DFT results

Co3 Hf2 V1 [R-3m] / DFT-r2SCAN / 5d orbital population per Hf atom (occupied states) 3.2 / Hf 5d-band center vs. E_F (occupied states) -2.59 eV / 3d orbital population per V atom (occupied states) 4.0 / V 3d-band center vs. E_F (occupied states) -2.27 eV / 3d orbital population per Co atom (occupied states) 7.9 / Co 3d-band center vs. E_F (occupied states) -2.15 eV
O5 Sr3 Ti1 [I4/mcm] / DFT-r2SCAN / bulk modulus 84 GPa